First-principles data

GGA-PBEsol gives BeSnS2 [P3m1] a formation energy per atom of -0.6 eV/atom.
r²SCAN predicts that cubic FeCoGaSi [F4̄3m] has a bulk modulus B of 197 GPa.